BaCm2Si3O10 [P21/m] by r²SCAN => net magnetisation 0.00 μB per formula unit
MnCmGe2O7 [Cmme] by r2SCAN+U => net magnetisation 0.00 μB per formula unit